Simulation summary

- Ag1 Rh2 Sc3 (space group P4/mmm): HSE06 hybrid DFT computed energy gap 0.0 eV
- double perovskite Ca2ScTaO6, 600 K: r2SCAN meta-GGA κ_ph 2.8 W/(m K), lattice thermal conductivity without isotope scattering 2.8 W/(m K), lattice thermal conductivity at a grain size of 100 nm 2.4 W/(m K), lattice thermal diffusivity 0.87 mm²/s, isochoric heat capacity Cv 3.18 MJ/(m³ K), anharmonic phonon linewidth as a percentage of phonon frequency (weighted by heat capacity) 5.1
- baddeleyite (ZrO2), La-Ge pair (La_Zr–Ge_Zr): HSE06 hybrid DFT (-/0) level relative to the valence band maximum 1.12 eV, (-/0) level's depth below the conduction band minimum 4.08 eV, (3-/-) level relative to the valence band maximum 4.07 eV, (3-/-) level's depth below the conduction band minimum 1.14 eV
- Ca6 Cu1 Zn1 (space group I4/mmm): r2SCAN meta-GGA copper 3d occupation number per atom 9.9, centroid of the occupied Cu 3d PDOS (E_F = 0) -2.66 eV, zinc 3d occupation number per atom 10, centroid of the occupied Zn 3d PDOS (E_F = 0) -7.23 eV
- Cu2 Hf3 Se8 Tl2 (space group C2/m), (001) surface plane, top layer Se, then Hf and Se, from the bulk band edges: r2SCAN+rVV10 valence band maximum below the vacuum level 5.4 eV
- amorphous Ge–Sb–Se–S (7 at.% Ge, 31 at.% Sb, 12 at.% Se and 50 at.% S): r2SCAN+rVV10 (remark: a learned potential made the glass; its conductivities tend to be high) 300 K min. thermal conductivity (Cahill-Pohl) 0.30 W/(m K), κ_min (Cahill-Pohl, high-T limit) 0.30 W/(m K), speed of sound (longitudinal) 2.45 km/s, shear-wave velocity V_S 1.32 km/s
- R-3m Bi(0001) on F-43m ZnS(110), fit 2: r2SCAN+rVV10 with HSE06 band edges (remark: this method failed a lab check: a barrier's change between two metals on one substrate) n-type SBH 1.35 eV, p-type SBH 2.05 eV; vs observed: Bi on ZnS: Schottky barrier for electrons = 1.14 eV (300 K, n-type, highest reported value)
- TaV2CrN4 (space group R3m): r2SCAN meta-GGA V/N 10 Å³/atom